Calculated properties

Q: What does r2SCAN+rVV10 give for 1L-SnS2 supported on TiN(100)?
A: The ideal work of separation (unrelaxed) is 1.13 J/m2, the interlayer distance is 2.70 Å, the contact work function is 2.90 eV and the VL shift on addition of the two-dimensional layer is 2.16 eV.

Q: What does r2SCAN+rVV10 give for monolayer ZrNCl on PdTe2?
A: The ideal work of separation (unrelaxed) is 0.214 J/m2, the interlayer distance is 3.54 Å, the contact work function is 4.79 eV and the VL shift on addition of the two-dimensional layer is 0.0173 eV.